Simulation summary

Compound, Symmetry, Case, Theory, Remark, Formation energy [eV per atom]
monoclinic ZnCu2GeS2Te2, No. 5, -, GGA-PBEsol, -, -0.28
orthorhombic Ag2Cs4AsSb, No. 38, -, HSE, -, -0.44
orthorhombic CaAu2Ga4 intermetallic, No. 62, -, r²SCAN, -, -0.46
monoclinic C11H14BrKN4O2Pt, No. 12, -, r2SCAN+rVV10, -, -0.24
tetragonal BaCu2AlS4 (barium copper aluminum sulfide), No. 121, -, optB86b-vdW, doubtful: it includes the strain energy of another functional's geometry, -1.10
tetragonal Rb4OI2, No. 139, -, r2SCAN+rVV10, -, -1.50
monoclinic K2YCO7P, No. 11, -, r²SCAN, -, -2.56
monoclinic Ga2In2STe3, No. 6, -, HSE06+D3(BJ), -, -0.43
trigonal FeCo5Pd2 intermetallic, No. 156, -, r²SCAN, -, 0.05
Nb0.722V0.278Si2, P6222, random alloy, r²SCAN, -, -0.49
Er2CuAu, Fm-3m, -, PET-OMat-S (machine-learned potential), -, -0.58
cubic Ca3SrPo4, No. 221, -, r²SCAN, -, -1.66